Simulation summary

According to r2SCAN+rVV10, Ga5P3AsSb (space group R3m, no. 160) has a volume of the conventional unit cell (hexagonal axes) of 663.7 Å³ and a number of formula units Z of 3.